Simulation summary

- orthorhombic Pd₃AuB (space group #38): r²SCAN mean Bader charge (Pd) -0.08 e, mean Bader charge (Au) -0.16 e, mean Bader charge (B) 0.40 e
- trigonal NiRhSn₂ (space group #164): r²SCAN states at Fermi level with spin-orbit coupling 0.44 per eV per atom
- orthorhombic SrSnTeSe (space group #25): r²SCAN+rVV10 field gradient Vzz (Sr) -1.15 ×10²¹ V/m², field gradient's asymmetry (Sr) 0.48, quadrupole coupling size (Sr) 8.48 MHz, highest NQR line (Sr) 1.39 MHz, field gradient Vzz (Sn) -1.87 ×10²¹ V/m², field gradient's asymmetry (Sn) 0.85
- monoclinic NaCrVSe₄ (space group #6): r²SCAN magnetisation 0.29 T